DFT results

Compound  Space group  Method  Phonon contribution to the resistivity at 77 K from Ziman's formula with the r2SCAN functional and any spin-orbit coupling (SOC) correction [uOhm cm]
BiLa₃O  Pm3̄m  the Boltzmann equation for a metal (r²SCAN, scaled by Ziman's formula, with PBEsol's spin-orbit correction)  13.91